Computed values

Q: What does B3LYP give for A15 AuNb$_3$?
A: The net magnetic moment μ is 0.2 μB per atom.

Q: What does DFT (r2SCAN) give for Ti2O (Pbcn)?
A: The net magnetic moment μ is 0.0 μB per atom.

Task: estimate the DFT (r2SCAN) result for B2 FeV.
Answer: net magnetic moment μ 0.4 μB per atom
Measurements on it find a saturation moment per atom of 0.49 μB (CuZn type, 0 K, ordered state).

Task: estimate the hybrid DFT (HSE06) result for Al$_4$Ir$_6$FeMn (#12).
Answer: net magnetic moment μ 0.8 μB per atom

Task: estimate the DFT (r2SCAN) result for Ni$_4$CoSc$_5$ (#123).
Answer: net magnetic moment μ 0.0 μB per atom

Q: What does DFT (r2SCAN) give for Zn$_2$CoTa (#99)?
A: The net magnetic moment μ is 0.0 μB per atom.

Q: What does DFT (r2SCAN) give for AlMn$_6$Ge (#123)?
A: The net magnetic moment μ is 0.0 μB per atom.

Q: What does r²SCAN+rVV10 give for MnBi$_2$Tl$_3$Te$_6$ (#12)?
A: The net magnetic moment μ is 0.4 μB per atom.

Q: What does HSEsol give for Yb2CoNi3Si4 (C222)?
A: The net magnetic moment μ is 0.2 μB per atom.

Task: estimate the r²SCAN+rVV10 result for AuRbPo (#63).
Answer: net magnetic moment μ 0.0 μB per atom

Task: estimate the DFT (r2SCAN) result for Hf5C3Te (P-62m).
Answer: net magnetic moment μ 0.0 μB per atom

Task: estimate the DFT (r2SCAN) result for wolframite-type WZnO$_4$.
Answer: net magnetic moment μ 0.0 μB per atom

Task: estimate the r²SCAN+U result for HfCu$_3$Cs$_2$F$_{12}$ (#166).
Answer: net magnetic moment μ 0.0 μB per atom

Task: estimate the r²SCAN+U result for MnCsO$_2$ (#141).
Answer: net magnetic moment μ 1.0 μB per atom

Q: What does DFT-PBEsol give for ScNdSi (#139)?
A: The net magnetic moment μ is 1.3 μB per atom.

Q: What does DFT (r2SCAN) give for Ca$_2$Sr$_5$Ba$_5$ (#12)?
A: The net magnetic moment μ is 0.0 μB per atom.